Calculated properties

Calculations on NaPbF3 (P63) with HSE06+D3 yield a volume of the unit cell (Z = 2) of 162.9 Å³. With r2SCAN+rVV10, we obtain for tetragonal Bi2W10Ti4KRb (P4/nmm) a unit-cell volume of 757.4 Å³, a number of atoms in the cell of 36 and a volume per atom of 21.04 Å³. Calculations on monoclinic TiSe2O6 (P21/c) with MACE-MPA-0 (machine-learned potential) yield a unit cell volume (Z = 2) of 272.8 Å³. Calculations on BiSbO4 (P21/c) with SevenNet-0 (machine-learned potential) yield a unit-cell volume of 367.0 Å³ and a number of formula units Z of 4. Calculations on BaPbAl4S8 (P422) with HSE06 yield a volume of the conventional unit cell (Z = 1) of 342.2 Å³. With PET-OMAD-S (machine-learned potential), we obtain for orthorhombic Al3CuPtIr (Pmmm) a unit cell volume (Z = 1) of 96.18 Å³ and a volume per atom of 16.03 Å³. With HSE06, we obtain for tetragonal AuPd4Ba2Sb3 (P-4m2) a volume of the unit cell (10 atoms) of 238.5 Å³ and a volume per atom of 23.85 Å³. Calculations on monoclinic La2N2S (C2/c) with r2SCAN yield a unit cell volume (Z = 4) of 383.0 Å³. With MS-PBEl, we obtain for trigonal CaCsSbBr6 (P312) a cell volume of 412.6 Å³ and a number of formula units Z of 1. With rVV10, we obtain for HfSnTiSe6 (Cm) a unit cell volume of 468.1 Å³ and a number of atoms in the cell of 18. With PBEsol, we obtain for monoclinic Pb6Se4S (C2) a unit cell volume of 634.7 Å³ and a number of formula units Z of 2. Calculations on tetragonal Ru2LaP2 (I4/mmm) with PET-MAD-S 1.6 (machine-learned potential) yield a unit cell volume of 180.9 Å³ and a number of atoms in the cell of 10. Calculations on orthorhombic CuSb2 (Pnnm) with r2SCAN yield a unit cell volume of 138.6 Å³ and a number of atoms in the cell of 6. With r2SCAN+rVV10, we obtain for Gd4BiO4Cl (Cmmm) a volume of the unit cell (Z = 2) of 385.0 Å³ and a volume per atom of 19.25 Å³. With HSE06, we obtain for tetragonal GaRhSr (P4/nmm) a unit cell volume (6 atoms) of 146.0 Å³. With r2SCAN, we obtain for rhombohedral Mo2Hf2C3 (R-3m) a cell volume V (hexagonal axes) of 260.8 Å³ and a number of formula units Z of 3. Calculations on rhombohedral Sr2SCl2 (R-3m) with HSE06+D3 yield a cell volume (hexagonal axes) of 429.6 Å³ and a number of formula units Z of 3. Calculations on PtCd3 (P4/mmm) with LDA yield a unit cell volume (Z = 1) of 71.52 Å³. Calculations on cubic ZnBe3Se4 (P-43m) with PBEsol yield a cell volume (Z = 1) of 145.9 Å³. With r2SCAN+rVV10, we obtain for tetragonal Ag2BaSb2 (P4/nmm) a unit-cell volume of 268.0 Å³ and a number of atoms in the cell of 10. With r2SCAN+rVV10, we obtain for monoclinic Mg(NO3)2·2H2O (P21/c) a unit cell volume (30 atoms) of 283.2 Å³. Calculations on tetragonal AgCs3Br2 (I4/mmm) with MS0 yield a volume of the unit cell (Z = 2) of 618.6 Å³. With r2SCAN+rVV10, we obtain for InGa2N3 (Cm) a volume of the unit cell of 302.9 Å³ and a number of atoms in the cell of 24. Calculations on tetragonal Nb2Ta2Ti (I4/mmm) with r2SCAN yield a volume of the conventional unit cell of 179.2 Å³ and a number of formula units Z of 2.